Computed values

| compound | symmetry | functional | result |
|---|---|---|---|
| SrBa5Te6 | C2/m | r²SCAN+rVV10 shifted to the HSE06 gap | static refractive index n(0) 2.33; high-frequency dielectric constant 5.42; refractive index at a wavelength of 589 nm 2.53; long-wavelength birefringence 0.001; birefringence (λ = 589 nm) 0.001; energy at which direct absorption first reaches 1 per micrometre 2.73 eV |
| (C4N4S4Cl2)(PF6) | C2/c | r²SCAN+rVV10 shifted to the HSE06 gap | static refractive index n(0) 2.11; high-frequency dielectric constant 4.45; refractive index at a wavelength of 589 nm 2.59; long-wavelength birefringence 1.071 |